First-principles data

[r²SCAN] Tb4FeGa6Ge6 in #229: average partial charge on terbium by Bader partitioning = 1.47 e, average partial charge on iron by Bader partitioning = 0.15 e, average partial charge on gallium by Bader partitioning = -0.28 e, average partial charge on germanium by Bader partitioning = -0.72 e
[r2SCAN+rVV10] C26H32N2NiO2S4 in #2: elastic stiffness constant C11 = 19.1 GPa, elastic stiffness constant C12 = 11.6 GPa, elastic stiffness constant C13 = 11.5 GPa, elastic stiffness constant C22 = 19.6 GPa, elastic stiffness constant C23 = 12.6 GPa, elastic stiffness constant C33 = 16.5 GPa
[r2SCAN with spin–orbit coupling] Ba3Bi2O6 in #139 (remark: The undoped crystal's own electrons and holes change the coefficient by 10 μV/K or more up to 10¹⁸ per cm³ at 600 K and up to 10¹⁹ at 900 K, and the second set's often at heavier doping and lower temperature too. Those values hang on the gap, and on giving electrons and holes the same relaxation time. r2SCAN usually makes a gap too narrow. HSE06 gives these bands a gap of 1.00 eV): 600 K conductivity-to-relaxation-time ratio (undoped) = 0.022 ×10¹⁸ per Ω m s, 900 K conductivity-to-relaxation-time ratio (undoped) = 0.28 ×10¹⁸ per Ω m s
[r²SCAN] Fe3Rh2Pd3 in #47: total magnetic moment per atom = 1.63 Bohr magnetons per atom
[r2SCAN+rVV10 with HSE06 band edges] cubic ZnS(110) on tetragonal ZnF2(110): VBO (ZnS − ZnF2) = 3.09 eV, CBO (ZnS − ZnF2) = 0.340 eV
[DD-r2SCANH] K2Si4O9 in P-1: calculated band gap = 9.11 eV
[r2SCAN+rVV10] antifluorite Na2Te, (111)-oriented surface, terminated by Na over Te: specific surface energy = 0.27 J m⁻²
[HSE12s] Ta2Sn2S7Se in #156: average DOS within approximately ±0.4 eV of the Fermi level = 0.262 states/eV per atom
[r2SCAN+rVV10] orthorhombic Cd2GeAs4(001)/tetragonal TeO2(100) stack: work per unit area to separate the interface into two free surfaces = 0.20 J m⁻², shortest distance across the interface = 2.28 Å, dipole potential step across the interface = 0.51 eV
[r²SCAN] Pt2Si3 in #194, (10-10)-oriented surface, terminated by a half layer of Si over PtSi: out-of-plane displacement of outer silicon atoms (positive away from the slab centre) = -0.45 Å
[r2SCAN+U] Ce2MnO4 in #227: spacing between the uppermost valence band and the next one of like spin = 0.12 eV
[r²SCAN] SrCdO2 in #62: atomic volume = 15.1 Å3/atom